Calculated properties

formula; space group; functional; result
Ba3Fe2ZrO9; P-3m1; DFT-HSE06; "sizes of the largest moments within atomic spheres (Fe) 3.60 μB; sizes of the largest moments within atomic spheres (O) 0.10 μB"
Cr4CoMgO8; I-4m2; DFT-HSE06; "sizes of the largest moments within atomic spheres (Co) 2.51 μB; sizes of the largest moments within atomic spheres (Cr) 2.47 μB"